1. CsTi3Bi5 [#191], spin-orbit: if heavy: Ziman's formula (on r2SCAN's electron-phonon coupling, with PBEsol's spin-orbit correction) r2SCAN phonon-limited temperature coefficient of resistivity α at 300 K with any correction for spin-orbit coupling 0.355 % per K
2. La3HgO2 [Immm]: Ziman's formula (on r2SCAN's electron-phonon coupling, with PBEsol's spin-orbit correction) r2SCAN phonon-limited temperature coefficient of resistivity α at 300 K with any correction for spin-orbit coupling 0.355 % per K